Calculated properties

Mg<sub>2</sub>O<sub>6</sub>PbZr (R3, rhombohedral) / HSE06+BSE / binding energy of the first direct exciton 0.645 eV / lowest optically allowed excitonic transition energy 3.472 eV / index of refraction at 589 nm (excitons included) 2.208
hafnon (HfO<sub>4</sub>Si), at a pressure of 15 GPa / HSE06+BSE / binding energy of the first direct exciton 1.004 eV / lowest optically allowed excitonic transition energy 6.570 eV / index of refraction at 589 nm (excitons included) 2.049
tetragonal zircon BiVO4 (I41/amd), +1.6% uniaxial strain along [100] / HSE06+BSE / binding energy of the first direct exciton 0.486 eV / lowest optically allowed excitonic transition energy 3.514 eV / index of refraction at 589 nm (excitons included) 2.510 [observed: unstrained BiVO4 (phase not stated): refractive index = 2.45 (single crystal, at 670 nm, mean refractive index)]
K3AlF6 (I4/mmm) / G0W0+BSE / binding energy of the first direct exciton 1.706 eV / index of refraction at 589 nm (excitons included) 1.359 [observed: K3AlF6 (I41/a): refractive index = 1.377 (at 589 nm)]
BiBr<sub>6</sub>KNa<sub>2</sub> (R3, rhombohedral) / HSE06+BSE / binding energy of the first direct exciton 1.252 eV / lowest optically allowed excitonic transition energy 3.352 eV / index of refraction at 589 nm (excitons included) 2.135
Na3CrH6 (C2/m), -1.5% biaxial strain in the (001) plane / HSE06+BSE / binding energy of the first direct exciton 2.688 eV / lowest optically allowed excitonic transition energy 3.803 eV / strong-absorption onset (α = 10 μm⁻¹) 3.679 eV
H3SBr (R3m), +1.5% uniaxial strain along [1-100] / HSE06+BSE / binding energy of the first direct exciton 0.783 eV / lowest optically allowed excitonic transition energy 4.922 eV / index of refraction at 589 nm (excitons included) 2.199
C<sub>6</sub>H<sub>4</sub>F<sub>4</sub>I<sub>2</sub>N<sub>2</sub> (P-1, triclinic) / HSE06+BSE / binding energy of the first direct exciton 2.520 eV / lowest optically allowed excitonic transition energy 3.542 eV